First-principles data

ThVC<sub>2</sub> (space group No. 194) by r2SCAN => cell volume V 103.8 Å³, number of formula units Z 2, volume per atom 12.97 Å³
ordered ReAl<sub>0.5</sub>Ga<sub>0.5</sub>Si (space group No. 11) by HSE06 => volume of the unit cell 161.0 Å³, number of atoms in the cell 12